{"formula": "tetragonal GeO2(101)/SrMoO4(101) heterostructure", "xc": "r2SCAN+rVV10 with HSE06 band edges", "valence band discontinuity ΔE_v (positive if higher in the film) [eV]": -0.24, "conduction band discontinuity ΔE_c (positive if higher in the film) [eV]": -1.68}
{"formula": "Co3NiMn4", "sg": "Im-3m", "xc": "PET-OMat-S (machine-learned potential)", "frequency of the lowest Γ-point optical mode (negative values denote imaginary frequencies) [1/cm]": 159.5}
{"formula": "CaCo2AsP", "sg": "I4mm", "xc": "r2SCAN + SOC", "μ₀M_spin [T]": 0.23}
{"formula": "ordered Sr0.25Ca0.75S", "sg": "No. 123", "xc": "r2SCAN", "⟨q_Bader⟩(Sr) [e]": 1.50, "⟨q_Bader⟩(Ca) [e]": 1.53, "⟨q_Bader⟩(S) [e]": -1.52}